Calculated properties

Calculations on F7 In3 Zr1 (P1) with r2SCAN and r2SCAN+rVV10 (remark: signs depend on the cell's orientation) yield an electrooptic constant r11 of -14.4 pm/V, an electrooptic constant r53 of -8.19 pm/V, an electrooptic constant r63 of -6.69 pm/V, an electrooptic constant r23 of 5.79 pm/V, an electrooptic constant r52 of -5.77 pm/V and an electrooptic constant r13 of 5.13 pm/V.
With r2SCAN and r2SCAN+rVV10, we obtain for ordered AgGaTe1.5S0.5 (C2) (remark: signs depend on the cell's orientation) an electrooptic constant r63 of -4.41 pm/V, an electrooptic constant r12 of 4.29 pm/V, an electrooptic constant r52 of -4.00 pm/V, an electrooptic constant r41 of -3.95 pm/V, an electrooptic constant r43 of -3.94 pm/V and an electrooptic constant r32 of -3.72 pm/V.